Within HSE06 hybrid DFT, half-Heusler HfPtGe (F-43m) is found to have a calculated band-gap energy of 1.54 eV.
Within DFT (PBEsol), trigonal In6N4PAs (P3m1) (at a pressure of 6 GPa) is found to have a calculated band-gap energy of 0.00 eV.
triclinic Ag16BiGa15Te8S24 (P1) was studied in r²SCANh, where its calculated band-gap energy equals 1.94 eV.
W(110) on C(111) (diamond type) was studied in r²SCAN+rVV10 with HSE06 band edges, where its ΦBn equals 4.16 eV.
MgBr2 on CdI2 was studied in r²SCAN+rVV10 with HSE06 band edges, where its electron barrier from CdI2 into MgBr2 equals 1.40 eV.
Within r2SCAN meta-GGA, hexagonal YPt2Cu3 (P6/mmm) is found to have an unscreened plasma frequency of 4.74 eV, an rms band velocity at the Fermi level of 7.20 ×10⁵ m/s, a ρ·λ of 16.9 ×10⁻¹⁶ Ω m², a lowest Drude plasma frequency of 4.20 eV, an ωp,max of 5.68 eV and a product of bulk resistivity and mean free path (ρ0λ) along the optimal axis of 12.4 ×10⁻¹⁶ Ω m².
monoclinic C11H8Br3HgN3O (C2/m) was studied in r²SCAN+rVV10, where its hull distance equals 271 meV/atom, its atomization energy per atom equals 4.77 eV per atom, its density equals 3.01 g/cm3 and its formation energy with SOC equals -0.110 eV per atom.
Within r2SCAN meta-GGA, tetragonal MoRh6Pd (P4/mmm) is found to have a ΔHf of -0.11 eV per atom.
Within r2SCAN meta-GGA, the 119Sn nuclear gamma resonance (NGR) spectrum of orthorhombic MnSn2SbO8 (Cmmm) is found to have a Sn isomer shift δ (vs. CaSnO3 or SnO2) of 0.05 mm/s, a Sn quadrupole splitting of -0.51 mm/s, an EFG Vzz (Sn) of 6.17 ×10²¹ V/m² and an electric field gradient asymmetry η at the tin nucleus of 0.14.
hexagonal Zr2Sn (P6_3/mmc) was studied in r2SCAN meta-GGA, where its closest Zr–Sn contact distance equals 2.92 Å and its smallest zirconium–zirconium separation d_min equals 2.99 Å.
Within DFT-LDA, rhombohedral Mg2In3MnS8 (R-3m) is found to have a net magnetization of 0.16 Bohr magnetons per atom.
the interface between Rh3Se8 and β-Ga2O3(100) was studied in r2SCAN meta-GGA, where its specific interfacial energy equals 1.26 J/m^2.
Within r²SCAN+rVV10, the (111) surface of ZnSnAs2 (P-42c) (remark: may be polar) is found to have a surface energy of 0.91 J/m^2.
Within r²SCAN+rVV10 with HSE06 band edges, a Bi vacancy in trigonal Bi4SnS7 (P-3m1) (2d site at (1/3, 2/3, 0.16), at the chemical potential limit minimizing the defect formation energy) (remark: further charges may be stable) is found to have a ΔHf (EF = E_VBM + Eg/2) of 1.29 eV.
orthorhombic ScCoB2 (Pnma) was studied in r2SCAN meta-GGA, where its EFG Vzz (Sc) equals -1.94 ×10²¹ V/m², its electric field gradient asymmetry η at the scandium nucleus equals 0.27, its absolute value of the nuclear quadrupole coupling constant of scandium equals 10.3 MHz, its highest Sc NQR frequency equals 2.20 MHz, its EFG Vzz (Co) equals -4.59 ×10²¹ V/m² and its electric field gradient asymmetry η at the cobalt nucleus equals 0.45.
Within r2SCAN meta-GGA, rhombohedral La6RhIrIn2 (R-3) is found to have an imaginary part of the interband dielectric function at 3 eV of 9.5 and an imaginary part of the interband dielectric function at 5 eV of 7.4.
monoclinic copper dibromide (C2/m) was studied in DFT-LDA, where its ΔHf equals -0.62 eV per atom. Measurements on it find a formation enthalpy of -33.4 kcal/mol (298 K).
Negative charge carriers (e⁻) in alumotantite (aluminum orthotantalate) was studied in HSE06 + spin-orbit coupling, where its maximum power factor divided by relaxation time at 300 K equals 13 ×10¹⁰ W/(m K² s), its maximum power factor divided by relaxation time at 600 K equals 24 ×10¹⁰ W/(m K² s) and its maximum power factor divided by relaxation time at 900 K equals 29 ×10¹⁰ W/(m K² s).
monoclinic Ba4AsSe2Br (P2/m) (constrained to the Ba4AsSe2Cl lattice) was studied in DFT (PBEsol), where its lowest zone-centre optic mode frequency (negative when imaginary) equals 46.47 1/cm.
orthorhombic CsRbLi4BiSb (Pmm2) was studied in sX-LDA (remark: doubtful: it includes the strain energy of another functional's geometry), where its E_mix (ref. CsRbLi4Sb2 and CsRbLi4Bi2, both Pmm2) equals 0.243 meV/atom.
Within r2SCAN meta-GGA, K2Sm2IrO7 (R-3c) is found to have an electron eff. mass (ab plane) of 3.5 m0 and an electron effective mass along c of 16 m0.
Within r²SCAN+rVV10 with HSE06 band edges, P-3m1 Ac2O3(0001) on P-3m1 CaMg2Sb2(0001) is found to have a hole barrier from Ac2O3 into CaMg2Sb2 of -2.99 eV and an electron barrier from CaMg2Sb2 into Ac2O3 of 0.72 eV.
Within DFT-LDA, monoclinic NiCu5 (P2/m) (remark: doubtful: it includes the strain energy of another functional's geometry) is found to have a ΔHf of 0.02 eV per atom.
Within r²SCAN+rVV10, rhombohedral CaLa2N (R3m) is found to have a bulk modulus B0 of 38 GPa.
orthorhombic YMgScS4 (Imma) was studied in r2SCAN meta-GGA, where its average Y vibrational frequency ωav equals 151 1/cm, its average Mg vibrational frequency ωav equals 237 1/cm, its average Sc vibrational frequency ωav equals 204 1/cm and its average S vibrational frequency ωav equals 234 1/cm.
Dy2Se3 (Pnma) was studied in r2SCAN meta-GGA, where its hole effective mass along [001] equals 0.36 m0, its effective hole mass parallel to a equals 0.73 m0 and its hole mass along the b-axis equals 1.7 m0.
Within r2SCAN meta-GGA, orthorhombic Ta3Mo (Cmmm) is found to have a σ_abs/V for a small spherical nanoparticle in water at λ = 400–700 nm of 14 μm²/μm³ and a σ_abs/V for a small spherical nanoparticle in water at λ = 700–1350 nm of 5.1 μm²/μm³.
monoclinic La2PdRhO6 (C2/m) was studied in r²SCAN shifted to the HSE06 gap, where its calculated energy difference ΔE (absorption onset minus band gap) equals 0.08 eV, its direct optical absorption onset E_onset at 10 μm⁻¹ equals 1.91 eV, its 589 nm absorption coefficient due to k-conserving transitions equals 19 per μm and its theoretical maximum power conversion efficiency of a 0.5 μm thick solar cell from direct absorption equals 25.6 %.
Heusler Ni2NbGa (Fm-3m) was studied in vdW-DF3-opt2, where its ΔHf equals -0.35 eV per atom.
Ca incorporated on the Ba sublattice (site 1 of 2) in trigonal NaBa3Ru2O9 (P-3m1) (sublattice concentration 1/6) was studied in HSE06 hybrid DFT, where its electronic density of states near the Fermi level (within about 0.4 eV) equals 0.179 states/eV per atom.
Within r2SCAN meta-GGA, orthorhombic BaPt2Al5 (Immm) is found to have a resistivity at 300 K with current parallel to a of 18 μΩ·cm, an electrical resistivity along the b axis at 300 K of 35 μΩ·cm and a resistivity parallel to c at 300 K of 41 μΩ·cm.
Bi substituting for Se in a sheet of InGaSeTe (1 in 9) was studied in PBEsol+D3(BJ) (remark: doubtful), where its E_vac − EF equals 5.37 eV.